DFT results

tetragonal Sc2IrAl (P4/mmm) by OFR2 -> cell volume V 70.56 Å³, number of atoms in the cell 4
orthorhombic Ga(NH2)F2 (Cmc21) by r2SCAN+rVV10 -> cell volume V 236.4 Å³, number of formula units Z 4
BaMgO2 (P3121) by r²SCAN -> cell volume V (12 atoms) 203.7 Å³, volume per atom 16.97 Å³
tetragonal WSn2O6 (P42/mnm) by PBEsol -> cell volume V (18 atoms) 223.7 Å³
ZrTiPd (I4mm) by PBEsol -> cell volume V (Z = 2) 104.9 Å³, volume per atom 17.49 Å³
tetragonal KRb3Pt2H4 (P-4m2) by WC -> cell volume V (10 atoms) 250.1 Å³, volume per atom 25.01 Å³
monoclinic YNiHfN3 (C2) by r²SCAN -> cell volume V (Z = 4) 280.1 Å³
triclinic C10H14O4Pt (P-1) by r2SCAN+D3(BJ) -> cell volume V (Z = 1) 264.4 Å³
monoclinic La2Y2PtCu3 (Cm) by r²SCAN -> cell volume V (32 atoms) 749.6 Å³
tetragonal Sr3Mg (P4/mmm) by r²SCAN -> cell volume V (Z = 1) 187.8 Å³, volume per atom 46.94 Å³
SrLa2P (R3m) by r²SCAN -> cell volume V (hexagonal axes, Z = 3) 483.5 Å³
orthorhombic LaThVN4 (Cmcm) by r²SCAN -> cell volume V 378.8 Å³, number of formula units Z 4, volume per atom 13.53 Å³
tetragonal Ti2HfBi (P4/mmm) by MS-B86bl -> cell volume V 79.99 Å³, number of atoms in the cell 4, volume per atom 20.00 Å³
2H-tungsten(IV) selenide by LDA -> cell volume V 117.8 Å³, number of atoms in the cell 6, volume per atom 19.64 Å³
tetragonal Mo4Ag (I4/m) by HSE06 -> cell volume V 157.8 Å³, number of atoms in the cell 10
ZrTiN2 (R-3m) by LDA -> cell volume V (hexagonal axes) 124.5 Å³, number of formula units Z 3
Cs3(SeO4)2 (C2) by r²SCAN -> cell volume V (Z = 2) 542.9 Å³
tetragonal NpCuSbO (P4/nmm) by CHGNet 0.3.0 (machine-learned potential) (remark: doubtful: it relaxed to a cell whose proportions differ from the given one's by over 8%) -> cell volume V 147.5 Å³, number of formula units Z 2
Te (C2/m) by SevenNet-0 (machine-learned potential) (remark: doubtful) -> cell volume V 196.4 Å³, number of atoms in the cell 6
Ag4CuIn (Amm2) by PET-MAD-S 1.6 (machine-learned potential) -> cell volume V 206.5 Å³, number of formula units Z 2
hcp gold by PBEsol -> cell volume V 34.07 Å³, number of atoms in the cell 2
ScMnPd2Sb2 (P-4m2) by r²SCAN -> cell volume V (6 atoms) 124.2 Å³, volume per atom 20.70 Å³
tetragonal Sc2Au2ZnCu (I4/mmm) by PBEsol -> cell volume V 399.3 Å³, number of atoms in the cell 24, volume per atom 16.64 Å³
orthorhombic Ag2CoGaF7 (Imma) by PBE+U -> cell volume V (44 atoms) 612.5 Å³, volume per atom 13.92 Å³
tetragonal YBiS (P4/nmm) by PET-OMAD-S (machine-learned potential) -> cell volume V 148.4 Å³, number of atoms in the cell 6
monoclinic Cu3GeBr2F6 (C2/m) by r2SCAN+U -> cell volume V 363.1 Å³, number of formula units Z 2, volume per atom 15.13 Å³
Zn2GeSeS3 (Cm) by r2SCAN+SOC -> cell volume V (Z = 2) 308.7 Å³, volume per atom 22.05 Å³
orthorhombic W2CrReO12 (Imm2) by PBEsol -> cell volume V (Z = 2) 430.0 Å³
orthorhombic CoPtPd2 (Pmmm) by PBEsol -> cell volume V (4 atoms) 55.40 Å³
monoclinic CsMgVBr6 (C2) by r2SCAN+U+rVV10 -> cell volume V (Z = 2) 634.5 Å³, volume per atom 35.25 Å³
La3Bi2Sb (Immm) by r2SCAN+rVV10 -> cell volume V 430.1 Å³, number of formula units Z 2
tetragonal NaAlSe2 (I-42d) by r²SCAN -> cell volume V (Z = 4) 418.7 Å³